| crystal | symmetry | method | result |
|---|---|---|---|
| Mg11Co2 | I-43m | r2SCAN | highest spin moment in any atom-centred sphere 1.63 μ_B; mean spin splitting ⟨ΔE_s⟩ of the filled bands (topmost 1 eV) 0.080 eV; mean spin splitting ⟨ΔE_s⟩ of the empty bands (lowest 1 eV) 0.065 eV; maximum current spin polarization 43 %; relative energy of the lowest-lying non-altermagnetic spin structure (lowest altermagnet taken as zero) 12 meV per magnetic atom |
| tetragonal ScPaGe₂O₈ | I4̄m2, #119 | r2SCAN | number of 4s electrons per germanium atom in filled states 0.6; occupied Ge 4s band center relative to the valence band maximum -6.65 eV; number of 4p electrons per germanium atom in filled states 0.9; occupied Ge 4p band center relative to the valence band maximum -3.71 eV; number of 2p electrons per oxygen atom in filled states 4.9; occupied O 2p band center relative to the valence band maximum -2.04 eV |